Computed values

When tetragonal Ti5Si4(100) on a monoclinic Y2SiO5(10-1) substrate is calculated with r²SCAN+rVV10, the shortest distance across is 1.98 Å and the interface dipole is 1.20 eV.